crystal & symmetry & functional & result \\
\hline
Mg2Ir3Zn3 & Amm2, no. 38 & DFT-r2SCAN & EFG Vzz (Mg) -2.56 ×10²¹ V/m²; magnesium electric field gradient (EFG) asymmetry parameter 0.40; size of the Mg NMR quadrupolar coupling CQ 12.3 MHz; highest Mg NQR frequency 3.59 MHz \\
Ti2Cu3 & P4/nmm, no. 129 & DFT-r2SCAN & maximum local magnetic moment 0.41 μ_B; magnetisation μ0M 0.00 T; magnitude of the spin polarization at the Fermi level 0.00 %; E(lowest non-FM order) − E(FM) -6 meV per magnetic atom \\